Simulation summary

Calculations on ordered InP0.5Sb0.5 (space group C2/m) with PET-OMAD-S (machine-learned potential) yield a lowest q = 0 optical phonon frequency ν_opt (minus sign if imaginary) of 72.06 cm⁻¹, a direction-averaged CLTE at 300 K of 20.28 ppm/°C, a thermodynamic Grüneisen parameter γth at 300 K of 2.189, a Cp at 300 K of 50.34 J/(mol K) and an entropy at 298.15 K of 88.76 J/(mol K).

Calculations on Mn2InB2 (space group Cmmm) with PBEsol+DMFT yield an electronic specific-heat coefficient γ of 23.095 mJ/(mol K²).

Calculations on NbBO4 (space group I-4) with r²SCAN, harmonic yield an upper-to-lower edge frequency ratio of the lowest phonon band gap (r2SCAN, 1 if no gap) of 1.75, a vibrational zero-point energy at the r²SCAN level of 94.1 meV/atom and an entropy of lattice vibrations at 298 K at the r2SCAN level of 105.0 J/(mol K).

Calculations on Ca2Hf7O16 (space group R-3) with r²SCAN, quasi-harmonic to first order, at constant pressure, with the electrons' part, if any yield a constant-pressure heat capacity Cp at 300 K computed with the r2SCAN functional of 490 J/(mol K).

Calculations on Y7InS5 (space group Cmcm) with r2SCAN meta-GGA yield an E_above_hull of 3 meV/atom, an E_coh of 5.42 eV atom⁻¹, a density of states at the Fermi level of 0.51 per eV per atom, a bare Sommerfeld coefficient of 15.6 mJ/(mol K²) and a ρ of 4.94 g/cm3.

With r²SCAN+U, we obtain for Sr2La2Cu3FeO10 (space group Pbam) an E_above_hull of 5 meV/atom, a density of states at the Fermi level of 0.15 per eV per atom, a bare Sommerfeld coefficient of 6.5 mJ/(mol K²) and a ρ of 6.32 g/cm3.

Calculations on calcium tartrate (CaH4C4O6) (space group C222_1) with r2SCAN meta-GGA yield a Cv(50 K) of 27 J/(mol K), a Cv(100 K) of 70 J/(mol K), a Cv(200 K) of 130 J/(mol K), a Cv(298 K) of 172 J/(mol K), a Cv(600 K) of 260 J/(mol K) and a Cv(1000 K) of 312 J/(mol K).

Calculations on Rb2CuCl3 (space group Pnma) with r²SCAN+rVV10 yield a vibrational entropy at 50 K of 43.8 J/(mol K), a vibrational entropy at 100 K of 109.8 J/(mol K), a vibrational entropy at 200 K of 199.8 J/(mol K), a vibrational entropy at 298 K of 256.8 J/(mol K), a vibrational entropy at 600 K of 359.4 J/(mol K) and a vibrational entropy at 1000 K of 435.6 J/(mol K).

Calculations on La3Ag4Sn4 (space group Immm) with r2SCAN meta-GGA yield an E_above_hull of 0.0 meV/atom, an E_coh of 3.95 eV atom⁻¹, a density of states at the Fermi level of 0.25 per eV per atom, a bare Sommerfeld coefficient of 6.4 mJ/(mol K²), a ρ of 7.87 g/cm3 and a spin-orbit-corrected formation energy per atom of -0.647 eV atom⁻¹.

With r²SCAN+rVV10, we obtain for Ag2ZnSiTe4 (space group I-42m) a Cv(50 K) of 93.6 J/(mol K), a Cv(100 K) of 148.0 J/(mol K), a Cv(200 K) of 181.6 J/(mol K), a Cv(298 K) of 190.4 J/(mol K), a Cv(600 K) of 196.8 J/(mol K) and a Cv(1000 K) of 198.4 J/(mol K).

With r2SCAN meta-GGA, we obtain for TaPd5P (space group P4/mmm) an E_above_hull of 68 meV/atom, an E_coh of 5.00 eV atom⁻¹, a density of states at the Fermi level of 0.59 per eV per atom, a bare Sommerfeld coefficient of 9.73 mJ/(mol K²), a ρ of 11.56 g/cm3 and a spin-orbit-corrected formation energy per atom of -0.452 eV atom⁻¹.

Calculations on strontium metatantalate (SrTa2O6) (space group P-31m) with PET-OMAD-S (machine-learned potential) yield a lowest q = 0 optical phonon frequency ν_opt (minus sign if imaginary) of 39.09 cm⁻¹, a direction-averaged CLTE at 300 K of 6.788 ppm/°C, a thermodynamic Grüneisen parameter γth at 300 K of 0.754, a Cp at 300 K of 173.79 J/(mol K) and an entropy at 298.15 K of 205.02 J/(mol K).

With PBEsol+DMFT, we obtain for the (100) surface plane of SrRuSi3 (space group I4mm) (film 4.2 angstroms in thickness) an electronic specific-heat coefficient γ of 8.090 mJ/(mol K²).

With r²SCAN+rVV10, we obtain for amorphous Si0.76Al0.24O1.88 (remark: a learned potential made the glass; the cells have voids) a vibrational entropy at 300 K of 1.72 k_B per atom and an energy of zero-point motion of 102 meV/atom.

With PBEsol+DMFT, we obtain for Co2NiAg3 (space group P3m1) an electronic specific-heat coefficient γ of 77.76 mJ/(mol K²).

Calculations on La8CuAu2 (space group C2/m) with r2SCAN meta-GGA yield an E_above_hull of 15 meV/atom, an E_coh of 4.20 eV atom⁻¹, a density of states at the Fermi level of 0.90 per eV per atom, a bare Sommerfeld coefficient of 23.2 mJ/(mol K²), a ρ of 7.75 g/cm3 and a spin-orbit-corrected formation energy per atom of -0.375 eV atom⁻¹.